Calculations on Sr₅CuF₁₂ (Amm2) with DFT-r2SCAN yield a total spin moment of 0.00 μB per formula unit.
With DFT-PBE, we obtain for ScS₂ (P3̄m1) a magnetic moment of 0.00 μB per formula unit.
Calculations on Sr₂FeGe₂O₇ (P2₁2₁2) with r2SCAN+U yield a net magnetic moment of 0.00 μB per formula unit.
Calculations on VWO₅ (Pnma) with DFT-r2SCAN (remark: other calculations of this phase find no net moment) yield a magnetic moment of 0.96 μB/formula unit.
Calculations on Rh2ZrSi (Cmcm) with DFT-r2SCAN yield a magnetic moment of 0.00 μB/formula unit.
Calculations on Cr3Co4Sn2 (P-3m1) with DFT-PBEsol (remark: not the ground state) yield a total magnetic moment of 8.65 μB/formula unit.
Calculations on Cu₂BeSiS₄ (I4̄2m) with DFT-r2SCAN yield a total spin moment per formula unit of 0.00 μB.
Calculations on LiZrTaNbC2S2 (P63mc) with DFT-r2SCAN yield a total spin moment of 0.00 μB per formula unit.
Calculations on Tl₄In₃AlS₈ (P6₃/mmc) with r2SCAN+rVV10 yield a net magnetic moment of 0.00 μB/formula unit.
Calculations on NaClF₄ (C2/m) with DFT-r2SCAN yield a total spin moment of 0.00 μB/formula unit.
With DFT-PBE, we obtain for Y2MgPd2 (P4/mbm) a net magnetic moment of 0.00 μB/formula unit.
With DFT-PBE, we obtain for CoZn (Pm-3m) a total magnetic moment per formula unit of 0.63 μB.
Calculations on NaBe2As2 (I4/mmm) with DFT-PBEsol yield a net magnetic moment of 0.00 μB per formula unit.
Calculations on Ag₁₆HgGa₈Al₇Te₃₂ (I4̄) with r2SCAN+rVV10 yield a magnetic moment per formula unit of 0.00 μB.
With DFT-r2SCAN, we obtain for BaCaMg (I4/mmm) (remark: the magnetic order is undecided) a total magnetic moment of 0.50 μB/formula unit.
With r2SCAN+rVV10, we obtain for lizardite (Mg₃Si₂O₅(OH)₄) (P31m) a magnetic moment of 0.00 μB per formula unit.
With DFT-r2SCAN, we obtain for Magnéli phase Ti₇O₁₃ (remark: the magnetic order is undecided) a magnetic moment of 1.0 μB per formula unit.
With r2SCAN+rVV10, we obtain for Cu₄(SO₄)Te (P2₁3) a magnetic moment of 0.00 μB/formula unit.
Calculations on Ag2BeGeSe4 (I-4) with DFT-r2SCAN yield a total spin moment of 0.00 μB per formula unit.
Calculations on half-Heusler HfCoBi with r2SCAN+rVV10 yield a net magnetic moment of 0.00 μB/formula unit.
With DFT-PBEsol, we obtain for AlB2-type CrB2 (P6/mmm) a magnetic moment per formula unit of 0.49 μB.
Calculations on FePdB2 (I-4m2) with DFT-PBEsol (remark: another spin order may be lower) yield a total magnetic moment of 0.80 μB/formula unit.
With DFT-r2SCAN, we obtain for La₃Ga₂Al₉ (Immm) a net moment of 0.00 μB/formula unit.
With DFT-r2SCAN, we obtain for VO(AsO₄) (C2) a total magnetic moment of 0.00 μB/formula unit.